Simulation summary

CuFe4Mo in F-43m, No. 216 by r2SCAN -> volume 12.2 Å³ per atom